Computed values

| Crystal | Symmetry | Method | one-dimensional rms displacement of K atoms at 298 K [Å] | one-dimensional rms displacement of Cu atoms at 298 K [Å] | one-dimensional rms displacement of Cl atoms at 298 K [Å] |
|---|---|---|---|---|---|
| K2CuCl3 | Pnma | r2SCAN+rVV10 | 0.144 | 0.160 | 0.138 |